| Formula | Space group | Theory | Result |
|---|---|---|---|
| BaCoF6 | R-3m | r2SCAN+U | cell volume V (hexagonal axes) 325.2 Å³; number of atoms in the cell 24; volume per atom 13.55 Å³ |
| Dy3Au3Sb4 | I-43d | DFT-PBE | cell volume (40 atoms) 980.4 Å³ |
| Ba2IrAl | R3m | DFT-r2SCAN | volume of the unit cell (hexagonal axes) 448.4 Å³; number of atoms in the cell 12; volume per atom 37.36 Å³ |
| SrCaF4 | R-3m | DFT-PBEsol | cell volume V (hexagonal axes) 262.5 Å³; number of formula units Z 3 |
| Cd2SeTe | P-4m2 | DFT-r2SCAN | unit cell volume 127.9 Å³; number of formula units Z 1 |
| AuInTe2 | I-42m | DFT-PBEsol | unit cell volume (16 atoms) 530.3 Å³ |
| Pb4SnSSe4 | I4/m | DFT-r2SCAN | volume of the unit cell 570.4 Å³; number of formula units Z 2; volume per atom 28.52 Å³ |
| Co7Ni | P-6m2 | DFT-PBE | unit cell volume 86.80 Å³; number of formula units Z 1; volume per atom 10.85 Å³ |
| Nb2W | I4/mmm | DFT-r2SCAN | cell volume 103.3 Å³; number of atoms in the cell 6 |
| PtTeSe | P3m1 | r2SCAN+D4 | unit-cell volume (Z = 1) 68.43 Å³ |
| quaternary Heusler MnCoNiSn | F-43m | DFT-HSE06 | volume of the unit cell 225.6 Å³; number of formula units Z 4 |
| LaLuO3 | P3m1 | SevenNet-0 (machine-learned potential) | unit cell volume 73.78 Å³; number of formula units Z 1; volume per atom 14.76 Å³ |
| CsHgBrCl2 | P2_1/m | DFT-PBEsol | cell volume (Z = 2) 402.8 Å³ |
| Co3Pt | Pmmn | PET-OMat-S (machine-learned potential) | unit-cell volume (Z = 2) 96.78 Å³ |
| ZrSnPt6 | Fm-3m | DFT (LDA) | conventional cell volume 502.8 Å³; number of atoms in the cell 32; volume per atom 15.71 Å³ |
| pyrochroite Mn(OH)2 | P-3m1 | DFT-r2SCAN | unit cell volume 44.40 Å³; number of atoms in the cell 5 |